{"compound": "tetragonal YMg2Rh4Bi", "space_group": "No. 123", "method": "r2SCAN meta-GGA", "unit-cell volume [Å³]": 134.2, "number of formula units Z": 1, "volume per atom [Å³]": 16.78}
{"compound": "triclinic PdSc15O16(SeO3)8", "space_group": "No. 1", "method": "r2SCAN meta-GGA", "unit cell volume (Z = 1) [Å³]": 859.5}